C2H6NaO3PSe (P21/c); r²SCAN+rVV10; H 1s PDOS per atom integrated over occupied states 0.7; occupied H 1s band center relative to the valence band maximum -5.37 eV; C 2p PDOS per atom integrated over occupied states 3.2; occupied C 2p band center relative to the valence band maximum -5.22 eV; P 3p PDOS per atom integrated over occupied states 1.4; occupied P 3p band center relative to the valence band maximum -5.55 eV